Computed values

Compound, Symmetry, Theory, Result
NaAuTe2, P4/mbm, HSEsol, total spin moment 0.00 μB per formula unit
RbGdO2, R-3m, r2SCAN+rVV10, magnetic moment 0.00 μB/formula unit